Calculated properties

At the r²SCAN with HSE06 band edges level, O vacancy in In2Ti2O7 in C2/m (site 2c at 0 0 0.5, in the growth that favours it most) (remark: further charges may be stable) shows a defect formation energy at mid-gap of 0.35 eV.

According to r²SCAN, Cu3VS3Se in R3m (+0.75% uniaxial strain along [11-20]) has a minimum optical phonon frequency ω_min at the Γ point (imaginary modes negative) of 87.45 cm⁻¹, a mean electronic dielectric constant ε_∞ of 7.053 and an isotropically averaged refractive index n(λ → ∞) of 2.656.

According to PBEsol, the (100) surface of HfPd2Cu in I4/mmm (3.9 Å film) (remark: doubtful) has a DOS within ~0.2 eV of E_F of 0.995 states/eV per atom.

At the r²SCAN level, Fe5Ni4 in I4/mmm, tetragonal shows an absorption cross section per particle volume (C_abs/V) for a small sphere immersed in water, 400 to 700 nm of 15 μm²/μm³ and an absorption cross section per particle volume (C_abs/V) for a small sphere immersed in water, 700 to 1350 nm of 4.4 μm²/μm³.

According to r²SCAN+rVV10, Ga7P2As3Sb2 in Cm, monoclinic has a calculated bandgap energy of 0.56 eV.

At the r²SCAN level, La4N2S3 in Pnnm, orthorhombic shows a bulk modulus of 43.9 GPa.

According to r²SCAN, SrTiRuP2 in I-4m2, tetragonal has a mean atomic volume of 19.2 Å^3/atom.

At the r²SCAN with HSE06 band edges level, the W vacancy in Ag2W2O7 in P-1, triclinic (crystallographic site 2i, (x, y, z) = (0.23, 0.25, 0.72)) shows a number of unpaired electrons (q = 0) of 0.00, a number of unpaired electrons (q = -1) of 1, a number of unpaired electrons (q = -2) of 2, a number of unpaired electrons (q = -3) of 1 and a number of unpaired electrons (q = -5) of 1.

According to HSE06 with spin–orbit coupling, positive charge carriers (holes) in Ba2SnTe2S2 in P21/m, monoclinic has a peak relaxation-time-normalized power factor at 300 K of 3.2 ×10¹⁰ W/(m K² s), a peak relaxation-time-normalized power factor at 600 K of 8.5 ×10¹⁰ W/(m K² s) and a peak relaxation-time-normalized power factor at 900 K of 13 ×10¹⁰ W/(m K² s).

At the HSE06 with spin–orbit coupling level, electrons in MgCdGe2As4 in I-4 shows a thermopower S with 1e+18 carriers/cm³ at 300 K of -181 μV/K, a thermopower S with 1e+19 carriers/cm³ at 300 K of -57 μV/K and a thermopower S with 1e+20 carriers/cm³ at 300 K of -55 μV/K.

At the r²SCAN+rVV10 level, amorphous Si31As19Se37Te13 (remark: a learned potential made the glass) shows a constant-volume specific heat (harmonic approximation, 500 K) of 0.348 J g⁻¹ K⁻¹ and a constant-volume specific heat (harmonic approximation, 600 K) of 0.353 J g⁻¹ K⁻¹.

According to r²SCAN, a MgIn2S4(210) slab in Fd-3m, cubic has a surface energy per unit area of 0.58 J m⁻².

According to HSE06, ZrIrPb in P-62m, hexagonal has a DOS within ~0.2 eV of E_F of 0.154 states/eV per atom.

At the r²SCAN level, Ag3Sn in Pmm2 shows an unscreened Drude plasma frequency ħω_p of 7.39 eV, a minimum unscreened plasma energy over polarizations of 7.01 eV, a lowest plasmon excitation energy of 10.71 eV, a localized surface plasmon resonance quality factor −ε_1/ε_2 at 633 nm of 0.80, a solar-weighted absorptance of an optically thick sample of 23 % and a daylight transmittance of a 10 nm film of 25 %.

According to r²SCAN, SrCuIn in C2/m has a L* of 81, a CIE a* of -4, a CIE b* of 12 and a C*_ab of 12.

According to r²SCAN, the (010) surface of La2GaN3 in C2/c (ending in half a plane of Ga4N2 over La2N3) has a surface energy per unit area of 1.14 J m⁻².

At the r²SCAN level, Zr3Rh2IrZn3 in P-62m shows a principal EFG component V_zz at the Zn site of -1.42 ×10²¹ V/m², an asymmetry parameter of the electric field gradient at Zn of 0.93, an abs(C_Q) for Zn of 4.19 MHz and a max. NQR freq. (Zn) of 1.12 MHz.

According to r²SCAN+rVV10 with HSE06 band edges, a film of AgScO2(0001) on InGaP2(112) [zincblende (110)] has a band offset VBM(AgScO2) − VBM(InGaP2) of -0.54 eV and a band offset CBM(AgScO2) − CBM(InGaP2) of 1.20 eV.

According to PBEsol, TaMoRuPt in Ama2, orthorhombic has a DOS within ~0.2 eV of E_F of 0.917 states/eV per atom.

At the r²SCAN+U level, RbBa2NpO5 in Immm shows a Np spin moment magnitude (with SOC) of 1.72 Bohr magnetons.

According to r²SCAN+rVV10, C13H13NO in P-1, triclinic has a second-order elastic constant C45 of -1.1 GPa, a second-order elastic constant C46 of -1.4 GPa and a second-order elastic constant C56 of 0.5 GPa.

According to PBEsol, Ni2CuSn in Pmmn has a formation energy from the elements of -0.19 eV atom⁻¹.

According to r²SCAN, SrAg2GaSn in Imm2, orthorhombic has a 5s-projected electron count per Sn site in the occupied bands of 1.5, a centre of gravity of the occupied Sn 5s states with respect to the Fermi energy of -7.47 eV, a 5p-projected electron count per Sn site in the occupied bands of 3.1 and a centre of gravity of the occupied Sn 5p states with respect to the Fermi energy of -2.85 eV.

According to r²SCAN+rVV10 with HSE06 band edges, R-3m CuAlO2(01-12) on P63/mmc MoSe2(0001) has a band offset VBM(CuAlO2) − VBM(MoSe2) of -0.630 eV and a band offset CBM(CuAlO2) − CBM(MoSe2) of 1.47 eV.